Calculated properties

[DFT (r2SCAN)] (001)-oriented monoclinic V5NbC3 surface (space group C2/m): specific surface energy = 2.75 J/m2